Computed values

crystal, symmetry, functional, states at the Fermi level [per eV per atom]
FrAm2F8, C2/m, r2SCAN, 0.90
Au2InSn, Pm, r2SCAN, 0.33
Sr2PtIn, Amm2, r2SCAN, 0.63
La2FeCo, R3m, r2SCAN+rVV10, 0.65
La8Sn3Sb3, C2, r2SCAN+rVV10, 0.96
La2Pd4GaAl, P-3m1, r2SCAN, 0.50
ThCoC2, Amm2, r2SCAN, 0.48
YbAl3CmO7, Cmm2, r2SCAN, 0.27
FeNi3P2, Ibam, r2SCAN, 0.26
La3Ag2Zn2Si4, Immm, r2SCAN, 0.48
LaAl11, I41/amd, r2SCAN, 0.46
Sc6Cu2Au, Immm, r2SCAN, 0.79
Pt2TaGa, P4/mmm, r2SCAN, 0.74
Y4Pt3Ga, Pmm2, r2SCAN, 0.66
La6Fe9Al4As, I4/mcm, r2SCAN, 0.80
Nb3Mn2Ga3, Immm, r2SCAN, 0.51
Cu5Zn4, I4/mmm, r2SCAN, 0.26
HfMn, Fd-3m, r2SCAN, 0.72
Mg3TaPt4, P4/mmm, r2SCAN, 0.35
Y2Pt3CuGa4, P-4m2, r2SCAN, 0.52
Np2Tc3Si4, P21/c, r2SCAN, 0.55
Ca3MgSn12, P4/mmm, r2SCAN, 0.33
La6As2P3S, C2/m, r2SCAN+rVV10, 0.20
Sc2ZrRu2, Cmmm, r2SCAN, 0.46
VCoPt3, C2/c, r2SCAN, 0.71
SrRh2GaGe, P4/nmm, r2SCAN, 0.40